Calculated properties

Q: What does QSGW give for IrTa<sub>3</sub>O<sub>9</sub> (P6<sub>3</sub>22, #182)?
A: The minimum vertical gap E<sub>g</sub>,dir in qsGW is 4.38 eV.

Q: What does QSGW give for Sn<sub>2</sub>O<sub>3</sub> (R-3, #148)?
A: The minimum vertical gap E<sub>g</sub>,dir in qsGW is 4.84 eV.